Formula; Space group; Case; Method; Remark; Result
ordered AgTe0.5S0.5; No. 5; -; r²SCAN; -; "quadrupole coupling size (S) 6.85 MHz; highest NQR line (S) 3.61 MHz"
InSbO3; No. 160; pressurized to 3 GPa; r²SCAN; without LO-TO splitting; highest zone-center phonon 707 cm-1